First-principles data

CaCu3Ru4O12 (space group Im-3); r²SCAN; permittivity at 633 nm (ε1): 4.3
C₁₀H₉ClN₂O₆ (space group P1̄); r2SCAN+rVV10; nearest neighbours (C–H): 1.08 Å; nearest neighbours (C–O): 1.21 Å; nearest neighbours (O–N): 1.22 Å; nearest neighbours (C–C): 1.38 Å; nearest neighbours (C–Cl): 1.71 Å
Rb3TlMn2Br8 (space group P-3m1); HSE06; calculated band gap: 4.43 eV
C₅H₁₁Cl₂O₃V (space group P1̄); r2SCAN+rVV10; energy above hull: 148 meV/atom; cohesive energy: 4.28 eV/atom; density: 1.86 g/cm³